DFT results

SevenNet-l3i5 (machine-learned potential) predicts that CaIrO3 in Pnma has a conventional cell volume (20 atoms) of 236.2 Å³.

r2SCAN gives ThMn12-type ZrFe12 in I4/mmm a unit-cell volume (26 atoms) of 332.3 Å³.

PBEsol gives TeS3 in R-3c a cell volume V (hexagonal axes, 24 atoms) of 482.8 Å³.

PBE predicts that monoclinic RuNi₃Ge₃Si in Pm has a unit cell volume of 109.9 Å³ and a number of formula units Z of 1.

MACE-MPA-0 (machine-learned potential) gives orthorhombic Ba₄PdAu₃ in Pmm2 a cell volume of 272.1 Å³ and a number of formula units Z of 1.

r2SCANh gives hexagonal Mg₂W₃O₈ in P6₃mc a unit cell volume of 285.0 Å³ and a number of atoms in the cell of 26.

r2SCAN predicts that monoclinic Ba₃Zn₂NiO₆ in C2 has a cell volume (Z = 2) of 401.0 Å³ and a volume per atom of 16.71 Å³.

PBE gives zinc-blende Sn₀.₅Ge₀.₅ a conventional cell volume of 240.0 Å³ and a number of atoms in the cell of 8.

r2SCAN predicts that tetragonal InB₃As₂Sb₂ in P4̄m2 has a unit cell volume of 153.9 Å³ and a number of formula units Z of 1.

r2SCAN gives tetragonal ZrRuAl₂ in P4/mmm a volume of the unit cell of 64.76 Å³ and a number of atoms in the cell of 4.

PET-OMat-S (machine-learned potential) gives B2 NiTi in Pm-3m a unit-cell volume (2 atoms) of 27.12 Å³.

r2SCAN gives RhZnSn4 in I4/mcm a volume of the unit cell (24 atoms) of 517.2 Å³.

HSE06 gives monoclinic MgCd₂ZnS₂O₂ in Pm a unit-cell volume of 144.5 Å³, a number of atoms in the cell of 8 and a volume per atom of 18.07 Å³.

MACE-MPA-0+D3(BJ) (machine-learned potential) predicts that Zr2TiS3H3Br3 in Cm has a volume of the conventional unit cell (Z = 2) of 430.4 Å³.

PBE gives Sn3GeO8 in I-42m a volume of the unit cell (24 atoms) of 271.5 Å³.

MACE-MPA-0 (machine-learned potential) predicts that Mg3SSe2 in Cc has a volume of the conventional unit cell (24 atoms) of 620.7 Å³.

r2SCAN predicts that cubic ScTa₃N₆ in Ia3̄ has a volume of the unit cell (80 atoms) of 937.6 Å³ and a volume per atom of 11.72 Å³.

HSE06 predicts that orthorhombic MgGa₂SnN₄ in Pmm2 has a cell volume V (Z = 1) of 95.97 Å³.

HSE06 predicts that BaSr2Be2O3Te2 in R32 has a volume of the unit cell (hexagonal axes) of 709.8 Å³ and a number of atoms in the cell of 30.

PBEsol gives monoclinic ordered Hf₀.₅Zr₀.₅S₂ in P2₁/m a unit cell volume of 233.6 Å³ and a number of atoms in the cell of 12.

PBEsol predicts that In3NP2 in P3m1 has a unit cell volume of 131.4 Å³ and a number of formula units Z of 1.

PBEsol gives Rb2K2BeP2 in R3m a volume of the unit cell (hexagonal axes, Z = 3) of 696.6 Å³.

optPBE-vdW gives Ba3Al2GeSi in C2/c a unit-cell volume (28 atoms) of 895.2 Å³.

r2SCAN predicts that monoclinic PdTe₅ in P2/m has a volume of the unit cell (6 atoms) of 177.4 Å³.